Computed values

With r2SCAN, we obtain for AuNi₃P₈ (R3̄) a unscreened plasma energy of free electrons of 3.02 eV, a lowest plasmon of 21.04 eV, a sunlight absorbed by an opaque piece of 47 %, a daylight through a 10 nm film of 13 %, a width of hyperbolic range of 0.00 eV and a mean interband ε2 from 800 to 2500 nm of 11.

Calculations on RuCoYB₂ (I4̄m2) with r2SCAN yield a unscreened plasma energy of free electrons of 2.72 eV, a least unscreened plasma energy over polarisations of 1.95 eV, a lowest plasmon of 15.94 eV, a sunlight absorbed by an opaque piece of 51 %, a daylight through a 10 nm film of 32 % and a width of hyperbolic range of 0.00 eV.

With r2SCAN, we obtain for AlIr₄Sc₅ (P4/mmm) a unscreened plasma energy of free electrons of 3.57 eV, a least unscreened plasma energy over polarisations of 3.19 eV, a lowest plasmon of 13.29 eV, a plasmonic quality −ε1/ε2 at 633 nm of 0.39, a sunlight absorbed by an opaque piece of 42 % and a daylight through a 10 nm film of 32 %.

Calculations on Nb2V3Si (P63/mmc) with r2SCAN yield a unscreened plasma energy of free electrons of 3.61 eV, a least unscreened plasma energy over polarisations of 3.26 eV, a lowest plasmon of 10.23 eV, a plasmonic quality −ε1/ε2 at 633 nm of 0.14, a sunlight absorbed by an opaque piece of 37 % and a daylight through a 10 nm film of 17 %.

Calculations on In₂Mg₄Ba₃ (C2/m) with r2SCAN yield a unscreened plasma energy of free electrons of 2.43 eV, a least unscreened plasma energy over polarisations of 2.37 eV, a lowest plasmon of 9.55 eV, a plasmonic quality −ε1/ε2 at 633 nm of 0.41, a sunlight absorbed by an opaque piece of 42 % and a daylight through a 10 nm film of 38 %.

Calculations on AlZn₂Au₂MgSc₂ (P4̄m2) with r2SCAN yield a unscreened plasma energy of free electrons of 4.83 eV, a least unscreened plasma energy over polarisations of 4.59 eV, a lowest plasmon of 13.16 eV, a plasmonic quality −ε1/ε2 at 633 nm of 0.35, a sunlight absorbed by an opaque piece of 42 % and a daylight through a 10 nm film of 33 %.

Calculations on GaZn₂Mg₈ (C2/m) with r2SCAN yield a unscreened plasma energy of free electrons of 5.80 eV, a least unscreened plasma energy over polarisations of 5.64 eV, a lowest plasmon of 11.62 eV, a plasmonic quality −ε1/ε2 at 633 nm of 1.1, a sunlight absorbed by an opaque piece of 20 % and a daylight through a 10 nm film of 14 %.

Calculations on SnGa₃Au₇ (C2/m) with r2SCAN yield a unscreened plasma energy of free electrons of 5.58 eV, a least unscreened plasma energy over polarisations of 5.01 eV, a lowest plasmon of 10.60 eV, a plasmonic quality −ε1/ε2 at 633 nm of 0.50, a sunlight absorbed by an opaque piece of 29 % and a daylight through a 10 nm film of 18 %.

With r2SCAN, we obtain for SnSc₂N (R3̄m) a unscreened plasma energy of free electrons of 3.97 eV, a least unscreened plasma energy over polarisations of 2.12 eV, a lowest plasmon of 13.84 eV, a plasmonic quality −ε1/ε2 at 633 nm of 0.20 and a sunlight absorbed by an opaque piece of 45 %.

Calculations on AlAgY (Pnma) with r2SCAN yield a unscreened plasma energy of free electrons of 3.57 eV, a least unscreened plasma energy over polarisations of 3.15 eV, a lowest plasmon of 12.74 eV, a plasmonic quality −ε1/ε2 at 633 nm of 0.43, a sunlight absorbed by an opaque piece of 42 % and a daylight through a 10 nm film of 37 %.

Calculations on RhFe₃ (Fm3̄m) with r2SCAN yield a unscreened plasma energy of free electrons of 5.55 eV, a lowest plasmon of 8.80 eV, a plasmonic quality −ε1/ε2 at 633 nm of 0.24, a sunlight absorbed by an opaque piece of 37 %, a daylight through a 10 nm film of 22 % and a mean interband ε2 from 800 to 2500 nm of 42.

With r²SCAN+rVV10, we obtain for Bi₅Pd₂Sr₄ (P2/m) a unscreened plasma energy of free electrons of 2.84 eV, a least unscreened plasma energy over polarisations of 2.43 eV, a lowest plasmon of 11.38 eV, a plasmonic quality −ε1/ε2 at 633 nm of 0.01 and a sunlight absorbed by an opaque piece of 50 %.